Simulation summary

Holes in diindium pentatelluride(I) was studied in r2SCAN + spin-orbit coupling (remark: The undoped crystal's own electrons and holes change the coefficient by 10 μV/K or more up to 10¹⁸ per cm³ at 900 K, and the second set's often at heavier doping and lower temperature too. Those values hang on the gap, and on giving electrons and holes the same relaxation time. r2SCAN usually makes a gap too narrow. HSE06 gives these bands a gap of 1.22 eV), where its maximum power factor divided by relaxation time at 300 K equals 16 ×10¹⁰ W/(m K² s), its maximum power factor divided by relaxation time at 600 K equals 27 ×10¹⁰ W/(m K² s) and its maximum power factor divided by relaxation time at 900 K equals 33 ×10¹⁰ W/(m K² s).

Within r²SCAN, AlGa2Zn8 in C2/m is found to have a mean Zn Bader volume of 15.4 Å^3, a mean Ga Bader volume of 17.8 Å^3 and a mean Al Bader volume of 11.8 Å^3.

Within r2SCAN with HSE06 band edges, ScNi2 on top of BeTe(001) (remark: this method failed its lab check) is found to have a barrier height ΦBn of 1.61 eV and a barrier height ΦBp of 0.80 eV.

Within SCAN+rVV10, HfRu2Sb2Zr in P-4m2 is found to have an electronic density of states near the Fermi level (within about 0.2 eV) of 1.220 states/eV per atom.

a (110)-oriented BaK2SnTe4 surface in I-42m was studied in r2SCAN+rVV10, where its surface energy equals 0.3 J/m2.

Within r2SCAN+rVV10, As2La6SSe3 in C2/m is found to have a bulk resistivity times mean free path along the axis where the product is largest of 25.6 ×10⁻¹⁶ Ω m².

Within r²SCAN, Hf4VZn3 in P4/mmm is found to have a maximum integrated spin magnetization within an atomic sphere of 2.21 Bohr magnetons.

Within r2SCAN + spin-orbit coupling, barium dioxide (BaO2) in Pnma is found to have a valence-band spin splitting Δv of 0.00 meV, a spin-splitting parameter α of the valence band of 0.00 eV Å, a spin splitting ΔCB of 0.00 meV and a spin-splitting parameter α of the conduction band of 0.00 eV Å.

Ag3SbTe3 in Pnma was studied in r2SCAN+rVV10, where its magnetic moment per atom equals 0.0 μB per atom.

Within r²SCAN, La2MnIr4Si3 in P-4m2 is found to have an EFG tensor eigenvalue Vzz for La of -5.01 ×10²¹ V/m², an asymmetry parameter of the electric field gradient at La of 0.76, an absolute value of eQV_zz/h at the lanthanum nucleus of 24.9 MHz, a highest pure quadrupole resonance frequency of lanthanum of 5.01 MHz, an EFG tensor eigenvalue Vzz for Mn of 2.64 ×10²¹ V/m² and an asymmetry parameter of the electric field gradient at Mn of 0.00.

Within HSE06 + spin-orbit coupling, AlHfIrRu in F-43m is found to have an intrinsic conductivity per unit relaxation time (σ/τ) at T = 300 K of 0.00049 ×10¹⁸ per Ω m s, an intrinsic conductivity per unit relaxation time (σ/τ) at T = 600 K of 0.13 ×10¹⁸ per Ω m s and an intrinsic conductivity per unit relaxation time (σ/τ) at T = 900 K of 1.0 ×10¹⁸ per Ω m s.

Within HSE03, C2GeMo4Sb in P-6m2 is found to have a calculated bandgap of 0.0 eV.

The point defect V_{Ga} in As3Ga2In in Cc (4a site at (0.5, 0.25, -0.0)) was studied in r2SCAN+rVV10 with HSE06 band edges, where its zero-phonon line for hole capture in charge state 0 equals 0.74 eV, its lattice reorganization energy λ (h⁺ capture, initial q = 0) equals 0.31 eV, its avg. phonon energy (h⁺ capture at q = 0) equals 14 meV, its lower bound on the Huang–Rhys factor S for hole capture in charge state 0 equals 22.7, its classical hole capture barrier (q = 0) equals 0.15 eV and its emission peak energy for radiative hole capture in charge state 0 equals 0.43 eV.

Cd2HgSe3 in Cc was studied in r2SCAN+rVV10, where its elastic stiffness C46 equals -6.4 GPa.

Within rev-vdW-DF2, AlPrSi in I41md is found to have a formation energy per atom of -0.7 eV atom⁻¹.

Ga3Hf in I4/mmm was studied in r²SCAN, where its real dielectric function ε1(633 nm) equals 8.6 and its absorptive part ε2 of the complex permittivity for 633 nm light equals 36.

Al6Au2Ca2Si3 in I4mm was studied in r²SCAN, where its D(EF) with spin-orbit interaction equals 0.29 per eV per atom.

Within HSE, Cu5Si4W in P4/mmm (remark: doubtful: the cell is unstable against strain in DFT) is found to have an elastic stiffness constant C11 of 127.4 GPa, an elastic stiffness constant C12 of 181.5 GPa, an elastic stiffness constant C13 of 97.57 GPa, an elastic stiffness constant C33 of 234.1 GPa and an elastic stiffness constant C44 of 17.74 GPa.

Within HSE, CuGaGeP4Si in I-4 is found to have a formation energy per atom of -0.3 eV atom⁻¹.

AsAuPt6 in Fm-3m was studied in HSE, where its bulk modulus B0 equals 232 GPa.

Within r2SCAN+rVV10, RbGdZnTe3 in Cmcm is found to have a conduction-band effective mass of 2.80 m_0.

The point defect Mg_{Cu} in stannite-type CuInSe4Zn2 (growth conditions most conducive to defect formation) was studied in r2SCAN with HSE06 band edges, where its formation energy at the VBM for charge state +1 equals -0.62 eV and its formation energy at the VBM for charge state 0 equals 0.80 eV.

Within r²SCAN, SrAuAl4Ge2 in R-3m is found to have an ε″ (interband, 0.5 eV) of 24, an ε″ (interband, 0.75 eV) of 16, an ε″ (interband, 1 eV) of 9.1, an ε″ (interband, 1.25 eV) of 9.1, an ε″ (interband, 1.5 eV) of 9.6 and an ε″ (interband, 2 eV) of 11.

Within r²SCAN, MnFeAl2 in Cmmm is found to have an average net Bader charge per Mn atom of -0.50 e, an average net Bader charge per Fe atom of -0.85 e and an average net Bader charge per Al atom of 0.67 e.